Calculated properties

CF₂N₂Sr₂ in P-3m1, electron carriers by HSE06 + spin-orbit coupling => highest power factor over relaxation time (300 K) 3.4 ×10¹⁰ W/(m K² s), highest power factor over relaxation time (600 K) 9.3 ×10¹⁰ W/(m K² s), highest power factor over relaxation time (900 K) 16 ×10¹⁰ W/(m K² s)